Crystal & Symmetry & Method & Remark & Γ-point TO mode frequency [cm^-1] & experiment \\
\hline
hexagonal CdS & - & revPBE+D3 & the highest polar mode's & 239 & zone-centre TO phonon = 243 cm⁻¹ (wurtzite, E1, Raman spectroscopy) \\
RbClO3 & R3m & r2SCAN & the highest polar mode's & 945 & - \\
RuO$_2$ & P4$_2$/mnm & HSE06 & the highest polar mode's & 640 & - \\
tetragonal Na$_3$SbS$_4$ & P$\bar{4}$2$_1$c & RPBE & the highest polar mode's & 369 & - \\